Simulation summary

When Ga₄ScY in Immm, #71 is calculated with r²SCAN, the reflectance (450 nm) is 48 %, the reflectance (550 nm) is 47 %, the reflectance (633 nm) is 50 % and the reflectance (650 nm) is 51 %.

We ran r²SCAN on Cu₁₂Pt₃Ni in P4/mmm, #123 and found that its states at Fermi level with spin-orbit coupling is 0.47 per eV per atom and its cohesive energy with spin-orbit coupling is 4.27 eV/atom.

We ran HSE06 on a-Si₁₉.₈Sr₁₁.₄Ti₂.₉Ta₂.₆O₆₃.₃ (remark: a learned potential made the glass) and found that its calculated gap with tail states is 4.772 eV.

We ran r²SCAN on NbPdPt in Imm2 and found that its plasma frequency is 6.13 eV, its rms Fermi velocity is 6.23 ×10⁵ m/s, its resistivity times mean free path is 8.39 ×10⁻¹⁶ Ω m², its lowest plasma frequency is 4.06 eV, its highest plasma frequency is 7.74 eV and its resistivity times mean free path along best axis is 5.39 ×10⁻¹⁶ Ω m².

We ran r²SCAN+U on Sr2NbVO6 in I4/m and found that its highest phonon frequency is 806 cm-1, its mean phonon frequency is 326 cm-1, its Debye temperature of the mean phonon frequency is 626 K, its widest phonon gap is 80 cm-1, its zero point energy is 60.7 meV/atom and its isochoric specific heat at 298 K is 0.477 J/(g K).

When Co₂Y₂Mg₃ in C2/m, #12 is calculated with PBEsol+DMFT, the largest lasting moment of a d shell in the paramagnet is 0.247 μB, the largest instantaneous moment of a d shell is 1.419 μB and the mass enhancement of the quasiparticles is 1.300.

When LaBaF₅ in C2/c, #15 is calculated with r²SCAN+rVV10, the shear modulus is 22 GPa and the Young's modulus is 59 GPa.

We ran r²SCAN+rVV10 on AgBaP in P-6m2, #187 and found that its distance to the next valence band is 0.00 eV.

We ran r²SCAN on Ga₅NiSr₂Si in Cmcm, #63 and found that its net moment is 0.0 μB/atom.

When the 193Ir Mössbauer parameters of IrNi in P-6m2, #187 is calculated with r²SCAN, the isomer shift against Ir metal (Ir) is 0.62 mm/s.

We ran r²SCAN+rVV10 on AuRh₂Y₆Te₃ in C2/m, #12 and found that its elastic constant (C46) is 16.7 GPa.

When electrons in NaGeTaO5 in C2/c is calculated with HSE06 + spin-orbit coupling, the highest power factor over relaxation time (300 K) is 4.6 ×10¹⁰ W/(m K² s), the highest power factor over relaxation time (600 K) is 15 ×10¹⁰ W/(m K² s) and the highest power factor over relaxation time (900 K) is 26 ×10¹⁰ W/(m K² s).

We ran r²SCAN+rVV10 on Au2AsTe in Cm and found that its electrons per atom (filled shells, Te 5s) is 1.9, its band centre from the Fermi level (filled shells, Te 5s) is -11.45 eV, its electrons per atom (filled shells, Te 5p) is 4.1 and its band centre from the Fermi level (filled shells, Te 5p) is -3.23 eV.

We ran r²SCAN+rVV10 shifted to the HSE06 gap on GaRbAs in C2/m, #12 and found that its refractive index at long wavelengths is 3.00, its electronic permittivity is 8.98, its refractive index at 589 nm is 3.49, its birefringence at long wavelengths is 0.484, its birefringence at 589 nm is 0.746 and its onset of direct absorption at 1 per μm is 1.22 eV.

We ran r²SCAN+rVV10 on the 119Sn Mössbauer parameters of SnMgN in C2/m, #12 and found that its isomer shift against CaSnO3 or SnO2 (Sn) is 2.62 mm/s, its quadrupole splitting (Sn) is 1.81 mm/s, its field gradient Vzz (Sn) is -21.9 ×10²¹ V/m² and its field gradient's asymmetry (Sn) is 0.00.

When Ge₄SeS₃ in P-1, #2 is calculated with HSE06 + spin-orbit coupling, the undoped carriers of each sign (900 K) is 8.9e+15 per cm³.

We ran r²SCAN on an isolated Sn impurity in In₄Sr in I4/mmm, #139 (remark: it replaces In; with a chemical potential of -0.09 eV for the replaced atom) and found that its heat of solution from its element is 0.26 eV.

When RhFeF₆ in R-3, #148 is calculated with BLYP (remark: doubtful: it includes the strain energy of another functional's geometry), the energy of formation is -2.0 eV/atom.

When IrLiKCl₆ in P-31c, #163 is calculated with HSE06, the calculated least direct gap is 1.28 eV.

When the (010) facet of TiY₄O₄Se₄ in C2/m, #12 (Se (out of TiY4O4Se4) termination above Y4TiO4Se3 (out of TiY4O4Se4) and TiY4O4Se4) is calculated with r²SCAN, the surface energy is 0.9 J/m2.

We ran HSE06 + spin-orbit coupling on p-type transport in Ga₂Ge₂O₇ in C2/m, #12 and found that its highest power factor over relaxation time (300 K) is 24 ×10¹⁰ W/(m K² s), its highest power factor over relaxation time (600 K) is 37 ×10¹⁰ W/(m K² s) and its highest power factor over relaxation time (900 K) is 36 ×10¹⁰ W/(m K² s).

We ran r²SCAN on CdCaK₂Sb₂ in P-4m2, #115 and found that its energy of formation is -0.8 eV/atom.

We ran r²SCAN on Ca3Pt2Ge3 in Cmcm and found that its permittivity at 633 nm (ε1) is 4.4 and its permittivity at 633 nm (ε2) is 12.

When Ti₃ZrCa₄Ge₄O₂₀ in P-1, #2 is calculated with Boltzmann equation in r²SCAN, the share of the lattice thermal conductivity that is tunnelling between modes at 300 K by the Boltzmann equation in r2SCAN is 32.43 %, the ratio of the best direction's lattice thermal conductivity to the worst's at 300 K by the Boltzmann equation in r2SCAN is 1.29, the lattice thermal conductivity in its worst direction at 300 K by the Boltzmann equation in r2SCAN is 2.46 W/(m K), the mean width of the phonons, as a share of their frequency, in r2SCAN at 300 K is 3.7 % and the mean lattice thermal conductivity at 300 K by the Boltzmann equation in r2SCAN is 2.79 W/(m K).